{"formula": "TlAgZnF6", "sg": "P-31c", "xc": "r2SCAN", "ab-plane effective electron mass [m0]": 0.55, "electron effective mass along the c axis [m0]": 0.65}
{"formula": "C9H14N3O10S3Sm", "sg": "P-1", "xc": "r2SCAN+rVV10", "effective mass mn* for electrons 20° away from the a axis [m0]": 9.2, "effective electron mass at 24° to the [110] direction [m0]": 11, "electron effective mass at 11° from the normal to the ab plane [m0]": 22}
{"formula": "BaAg2SiSe3S", "sg": "P1", "xc": "r2SCAN+rVV10", "effective electron mass at 3° to the [101] direction [m0]": 0.17, "effective electron mass at 3° to the [011] direction [m0]": 0.25, "effective electron mass at 5° to the [110] direction [m0]": 0.39}
{"formula": "Ga2Ge2O7", "sg": "P21/c", "xc": "r2SCAN", "conduction-band effective mass 19° off the bc-plane normal [m0]": 0.31, "electron effective mass along b [m0]": 0.32, "me* at 19° from c [m0]": 0.33}
{"formula": "YCrMoO6", "sg": "P-31c", "xc": "r2SCAN+U", "ab-plane effective electron mass [m0]": 2.8, "electron effective mass along the c axis [m0]": 1.6}
{"formula": "Ag3ReBr2F6", "sg": "C2/m", "xc": "r2SCAN", "electron m* (∥ a) [m0]": 5.5, "electron effective mass along b [m0]": 16}
{"formula": "C7H10NO5P", "sg": "P-1", "xc": "r2SCAN+rVV10", "effective mass mn* for electrons 10° away from the a axis [m0]": 2.2, "electron effective mass me* (12° off the b-axis) [m0]": 3.3, "electron effective mass at 2° from the normal to the ab plane [m0]": 9.5}
{"formula": "RbCrP2Se3S4", "sg": "C2", "xc": "r2SCAN+rVV10", "electron effective mass along b [m0]": 2.9, "effective electron mass at 10° to the [101] direction [m0]": 15, "me* at 23° from c [m0]": 27}
{"formula": "C18H16N2O4", "sg": "P-1", "xc": "r2SCAN+rVV10", "conduction-band effective mass 12° off the bc-plane normal [m0]": 1.8, "me* at 10° from c [m0]": 5.0, "electron effective mass at 4° from the normal to the ac plane [m0]": 44}
{"formula": "Li3Ca2TaO6", "sg": "C2/m", "xc": "r2SCAN", "conduction-band effective mass 5° off the bc-plane normal [m0]": 1.5, "electron effective mass along b [m0]": 1.8, "me* at 5° from c [m0]": 2.0}
{"formula": "Ag3F8", "sg": "P21/c", "xc": "r2SCAN", "electron effective mass at 9° from the normal to the ab plane [m0]": 3.4, "electron effective mass along b [m0]": 16, "effective mass mn* for electrons 9° away from the a axis [m0]": 38}
{"formula": "Nb2Fe2BiSb", "sg": "Pm", "xc": "r2SCAN", "me* along [101] [m0]": 0.36, "electron effective mass perpendicular to that direction [m0]": 0.43}